{"compound": "tetragonal AuLa2", "space_group": "I4/mcm", "method": "r2SCAN", "crystal binding energy relative to isolated atoms [eV per atom]": 4.34, "density [g/cm^3]": 8.35, "SOC-corrected formation energy [eV per atom]": -0.598}
{"compound": "hexagonal CeHg2", "space_group": "P6/mmm", "method": "r2SCAN", "crystal binding energy relative to isolated atoms [eV per atom]": 2.14, "density [g/cm^3]": 11.99, "SOC-corrected formation energy [eV per atom]": -0.582}
{"compound": "monoclinic NPdSr6", "space_group": "C2/m", "method": "r2SCAN+rVV10", "crystal binding energy relative to isolated atoms [eV per atom]": 2.99, "density [g/cm^3]": 3.51}
{"compound": "monoclinic Ba4Pd2Zn3", "space_group": "C2/m", "method": "r2SCAN", "crystal binding energy relative to isolated atoms [eV per atom]": 2.68, "density [g/cm^3]": 5.83}
{"compound": "monoclinic Ba3GaZn2", "space_group": "C2/c", "method": "r2SCAN", "crystal binding energy relative to isolated atoms [eV per atom]": 2.27, "density [g/cm^3]": 4.92}
{"compound": "MgBr6", "space_group": "P-1", "method": "r2SCAN+rVV10", "crystal binding energy relative to isolated atoms [eV per atom]": 2.21, "density [g/cm^3]": 4.03}
{"compound": "triclinic N6Na3NbNp2", "space_group": "P-1", "method": "r2SCAN", "crystal binding energy relative to isolated atoms [eV per atom]": 5.00, "density [g/cm^3]": 7.22, "SOC-corrected formation energy [eV per atom]": -1.101}
{"compound": "trigonal CsF6NaRu", "space_group": "P312", "method": "r2SCAN", "crystal binding energy relative to isolated atoms [eV per atom]": 4.02, "density [g/cm^3]": 3.42}
{"compound": "monoclinic BaCa4Sr7", "space_group": "Cm", "method": "r2SCAN", "crystal binding energy relative to isolated atoms [eV per atom]": 1.85, "density [g/cm^3]": 2.39}